Within r²SCAN+U, MnBa3Sb2O9 (C2/c) is found to have a vibrational entropy at 50 K of 39 J/(mol K), a vibrational entropy at 100 K of 120 J/(mol K), a vibrational entropy at 200 K of 267 J/(mol K), a vibrational entropy at 298 K of 380 J/(mol K), a vibrational entropy at 600 K of 612 J/(mol K) and a vibrational entropy at 1000 K of 796 J/(mol K).